Computed values

optB88-vdW gives Sc3CoAl3Ge2 (space group P-62m, no. 189) a cell volume V (9 atoms) of 153.0 Å³. r2SCAN+U gives Pt2CrTiO6 (space group P-1, no. 2) a cell volume V of 866.4 Å³ and a number of atoms in the cell of 80. DFT-PBE gives Ga2NSb (space group R3m, no. 160) a cell volume V (hexagonal axes) of 238.5 Å³ and a number of atoms in the cell of 12. HSEsol gives Ca2CuO3 (space group Immm, no. 71) a cell volume V (Z = 2) of 144.9 Å³. r2SCAN+D4 gives TeF4 (space group P2_12_12_1, no. 19) a cell volume V of 294.6 Å³ and a number of formula units Z of 4. DFT (r2SCAN) gives quartz-type BAsO4 (space group P3121) a cell volume V of 186.3 Å³ and a number of atoms in the cell of 18. r2SCAN+D3(BJ) predicts that CuAu-ordered AlGaAs2 has a cell volume V of 90.47 Å³ and a number of formula units Z of 1. DFT-PBEsol predicts that ZrO2 (space group Pca21) has a cell volume V (Z = 4) of 134.6 Å³.